{"compound": "lead dichloride", "system": "(001) surface slab, ca. 9 Å thick, outermost chlorine exchanged for fluorine", "method": "LDA", "IP [eV]": 6.41}
{"compound": "InGaZnO4", "space_group": "P2/m", "system": "Hf on In's site next to a vacancy of Ga, an ordered alloy", "method": "HSE", "remark": "Hf_In–v_Ga(+3) can rearrange into a lower defect; the host may rearrange around Hf_In–v_Ga(+3); Hf_In–v_Ga can rearrange into a lower defect; shallow levels aren't counted", "q_max (most positive stable charge) [e]": 3}
{"compound": "ScAl3 (111) on top of monoclinic HfZrO4 (102) [ferroelectric hafnia (210)]", "method": "r2SCAN+rVV10", "shortest distance across the interface [Å]": 1.88, "potential step due to the interface dipole [eV]": 0.94}
{"compound": "CoCuPd8", "space_group": "Cmmm", "system": "at 9 gigapascals", "method": "GGA-PBEsol", "remark": "without LO-TO splitting", "highest phonon wavenumber at q = 0 (without LO–TO splitting) [cm-1]": 261}
{"compound": "IrPS", "space_group": "P213", "method": "r²SCAN", "upper limit of the phonon spectrum [cm-1]": 492, "highest Γ-point LO phonon wavenumber [cm-1]": 475, "average phonon frequency ⟨ω⟩ [cm-1]": 308, "Debye temperature from the mean phonon frequency [K]": 591, "maximum phonon gap [cm-1]": 71, "vibrational zero-point energy [meV/atom]": 57.3}
{"compound": "krauskopfite (BaSi2O4(OH)2·2H2O)", "method": "r²SCAN", "modulus of rigidity (G) [GPa]": 24.8, "elastic modulus (E) [GPa]": 63.1, "negative ratio of transverse to axial strain": 0.27, "mass density [g/cm³]": 3.11, "K [GPa]": 43.3, "A^U": 0.75, "observed": "density 3.14 g/cm³ (krauskopfite, single crystal, measured specific gravity)"}
{"compound": "CdSe2Sn2Te", "space_group": "P3m1", "system": "(0001) plane strained biaxially by +1.5%", "method": "PET-MAD-S 1.6 (machine-learned potential)", "V/N [Å³ per atom]": 28.1}
{"compound": "ZnSO4", "space_group": "Pnma", "system": "holes", "method": "HSE06 + spin-orbit coupling", "thermoelectric power at 300 K and a carrier density of 1e+18 cm⁻³ [μV/K]": 688, "thermoelectric power at 300 K and a carrier density of 1e+19 cm⁻³ [μV/K]": 490, "thermoelectric power at 300 K and a carrier density of 1e+20 cm⁻³ [μV/K]": 293, "thermoelectric power at 300 K and a carrier density of 1e+21 cm⁻³ [μV/K]": 115}
{"compound": "CuAl2O4", "space_group": "Cm", "method": "r2SCAN+U", "shortest Al–O bond length [Å]": 1.77, "shortest Cu–O bond length [Å]": 1.84}
{"compound": "Al3ScSi2Y", "space_group": "Cm", "method": "r²SCAN", "orbital-resolved DOS at EF for Y 4d (eV⁻¹ per Y atom)": 0.45, "orbital-resolved DOS at EF for Sc 3d (eV⁻¹ per Sc atom)": 0.53, "orbital-resolved DOS at EF for Al 3p (eV⁻¹ per Al atom)": 0.16, "orbital-resolved DOS at EF for Si 3p (eV⁻¹ per Si atom)": 0.15}
{"compound": "Ba2Li2O6Ru", "space_group": "C2/m", "method": "HSE", "calculated band-gap energy [eV]": 1.00}
{"compound": "CoK6Se4 (10-10)", "space_group": "P63mc", "system": "K-terminated, with 2 K beneath", "method": "r2SCAN+rVV10", "vertical relaxation of surface potassium (negative towards the centre of the slab) [Å]": -0.24}